With optB86b-vdW, we obtain for MgNi (R-3m) a cell volume (hexagonal axes) of 259.5 Å³ and a number of formula units Z of 9.

With r2SCAN+rVV10, we obtain for La$_{2}$Ga$_{2}$Se (R$\bar{3}$m) a cell volume (hexagonal axes, Z = 3) of 383.9 Å³ and a volume per atom of 25.59 Å³.